DFT results

Co3AlNi2 in P3m1, no. 156 | r²SCAN | lowest optical phonon at the zone centre (negative if imaginary) 78.01 cm⁻¹
HfPd2Au in I4/mmm, no. 139 | PBEsol | lowest optical phonon at the zone centre (negative if imaginary) 104.6 cm⁻¹
Zr3PtCu2Al3 in P-62m, no. 189 | MACE-MPA-0 (machine-learned potential) | lowest optical phonon at the zone centre (negative if imaginary) 94.26 cm⁻¹
In2SnS in I-42d, no. 122, under uniaxial strain of +2.25% in the [110] direction | PBEsol | lowest optical phonon at the zone centre (negative if imaginary) 37.42 cm⁻¹